DFT results

DFT-r2SCAN gives MgNiIrZn [F-43m] a nearest-neighbour Mg–Ir distance of 2.59 Å, a nearest-neighbour Mg–Ni distance of 2.59 Å and a nearest-neighbour Ni–Zn distance of 2.59 Å.